First-principles data

- Ca2CoRhSn4 in Amm2, #38: r²SCAN log moment slope with log volume 12.9, hydrostatic bulk modulus 61.0 GPa
- Li2HgS2 in I4/mmm, #139: SCAN (remark: doubtful: it includes the strain energy of another functional's geometry) formation energy -0.93 eV/atom
- BiMnO(AsO4) in P-1, #2, (001)-oriented surface, a half-occupied layer of O termination above Mn: r²SCAN+U surface energy 0.80 J/m2
- BaPd5Ga3 in Cmcm, #63: r²SCAN nearest neighbours (Pd–Ga) 2.44 Å, nearest neighbours (Ba–Ga) 3.48 Å
- Ca5As3F in I4/mcm, #140: HSE06 with spin–orbit coupling undoped Seebeck coefficient with scattering by density of states (900 K) -95 μV/K
- SrPtUO6 in P-31c, #163: r²SCAN mean Bader charge (Sr) 1.70 e, mean Bader charge (Pt) 1.60 e, mean Bader charge (U) 2.95 e, mean Bader charge (O) -1.04 e
- Al4(P2S6)3 in C2: r²SCAN+rVV10 highest phonon frequency 639 cm-1, mean phonon frequency 293 cm-1, Debye temperature of the mean phonon frequency 562 K, widest phonon gap 54 cm-1, zero point energy 54.5 meV/atom, isochoric specific heat at 298 K 0.664 J/(g K)
- MgNi3Ge2 in P6/mmm, #191: r²SCAN magnetic moment 0.00 μB/atom
- In4S3 in Pnnm, #58: perturbation theory (r²SCAN) electronic permittivity, as AMSET was given it 10.5
- HgZn2S3 in R3m, #160: GGA-PBEsol electron effective mass 0.10 m_e
- Ca3Au4In4 in Immm: r²SCAN shear modulus 20.6 GPa, Young's modulus 56.2 GPa, Poisson ratio 0.36, density 8.67 g/cm³, hydrostatic bulk modulus 69.3 GPa, universal anisotropy index 1.1
- NaFe4N4 in I4/m, #87, (110)-oriented surface: GGA-PBEsol work function 2.11 eV
- ThB2O5 in C2/c, #15, electrons: HSE06 with spin–orbit coupling Seebeck coefficient at 300 K (doping 1e+18 per cm³) -394 μV/K, Seebeck coefficient at 300 K (doping 1e+19 per cm³) -205 μV/K, Seebeck coefficient at 300 K (doping 1e+20 per cm³) -68 μV/K
- SrZn2Sb2 in P-3m1, #164: r²SCAN+rVV10 with HSE06 band edges p type limit above valence band -1.07 eV, n type limit below conduction band -0.19 eV
- RhPt3 in P4/mmm, #123: r²SCAN resistivity times mean free path along worst axis 6.46 ×10⁻¹⁶ Ω m², spin polarisation of current 6 %
- LaCoAl5 in P4/mmm, #123, under 4.5 GPa: HSE density of states within about 0.2 eV of the Fermi level 0.207 states/eV per atom